We ran r2SCAN on AgAl₅Ta₂ (space group P4/mmm, #123) and found that its unit cell volume is 130.0 Å³ and its number of atoms in the cell is 8.

We ran r2SCAN on PbZrO₃ (PZO) (space group Imma, #74) and found that its unit cell volume is 283.5 Å³ and its number of formula units Z is 4.

When BiSb2Te4 (space group R-3m) is calculated with r²SCAN+D4, the unit cell volume (hexagonal axes) is 694.0 Å³ and the number of formula units Z is 3.

When CdS₅Zn₄ (space group I4̄, #82) is calculated with r²SCAN+rVV10, the unit cell volume is 407.0 Å³ and the number of atoms in the cell is 20.

When InBAlN3 (space group P3m1) is calculated with PET-MAD-S 1.6 (machine-learned potential), the unit cell volume is 126.9 Å³, the number of formula units Z is 2 and the volume per atom is 10.58 Å³.

When LiCaNpN3 (space group P21/m) is calculated with r2SCAN, the unit cell volume is 171.2 Å³ and the number of formula units Z is 2.

When Br₆CsI (space group C2/m, #12) is calculated with WC, the unit cell volume is 633.1 Å³, the number of atoms in the cell is 16 and the volume per atom is 39.57 Å³.

When NaSbF₆ (sodium hexafluoroantimonate(V)) (space group R3̄, #148) is calculated with PBEsol, the unit cell volume (hexagonal axes, Z = 3) is 387.0 Å³ and the volume per atom is 16.13 Å³.

When Mg14ZnAl (space group P4/mmm) is calculated with r2SCAN, the unit cell volume is 343.4 Å³ and the number of formula units Z is 1.

When Ag₆Al₂Ca₃Sr (space group R3m, #160) is calculated with HSE06, the unit cell volume (hexagonal axes) is 818.0 Å³, the number of formula units Z is 3 and the volume per atom is 22.72 Å³.

We ran HSE06 on BiFeO₃ (BFO) (space group Pcca, #54) and found that its unit cell volume is 288.6 Å³ and its number of atoms in the cell is 20.

We ran r²SCAN+U on BaMn₃O₄ (space group P2₁/m, #11) and found that its unit cell volume is 241.1 Å³ and its number of atoms in the cell is 16.

When Co₆FeGe₃ (space group P2₁/m, #11) is calculated with r2SCAN, the unit cell volume is 234.4 Å³, the number of atoms in the cell is 20 and the volume per atom is 11.72 Å³.

We ran PBEsol on Pb₆SSe₄Sn₂Te₃ (space group Cm, #8) and found that its unit cell volume (32 atoms) is 937.6 Å³ and its volume per atom is 29.30 Å³.

When KLaRbTe₄Y (space group P2/m, #10) is calculated with HSE06, the unit cell volume is 308.9 Å³ and the number of formula units Z is 1.

We ran MS-B86bl on Hg₂SSe₂Zn (space group P3m1, #156) and found that its unit cell volume is 127.7 Å³ and its number of formula units Z is 1.

When GaIn₂N₃ (space group I4̄m2, #119) is calculated with MACE-MPA-0 (machine-learned potential), the unit cell volume (Z = 2) is 174.5 Å³.

We ran PBEsol on Al4PAs3 (space group Pmm2) and found that its unit cell volume is 177.7 Å³ and its number of atoms in the cell is 8.

We ran PET-OMat-S (machine-learned potential) on Cd₂Hg₈S₅Se₃Te₂ (space group C2, #5) and found that its unit cell volume is 1193 Å³ and its number of atoms in the cell is 40.

We ran PBEsol on H₂NiZr (space group Cmmm, #65) and found that its unit cell volume (16 atoms) is 138.1 Å³.

When SnSSe (space group Pmn21) is calculated with MACE-MPA-0+D3(BJ) (machine-learned potential), the unit cell volume is 285.6 Å³ and the number of atoms in the cell is 12.

When CoRuP (space group P-62m) is calculated with r2SCAN, the unit cell volume (9 atoms) is 104.7 Å³ and the volume per atom is 11.63 Å³.

When InNa₄Rh₃Se₈ (space group R3̄m, #166) is calculated with r2SCAN, the unit cell volume (hexagonal axes, Z = 3) is 1022 Å³.

When GaNb₂O₈Sc (space group C222, #21) is calculated with PBEsol, the unit cell volume (24 atoms) is 304.3 Å³.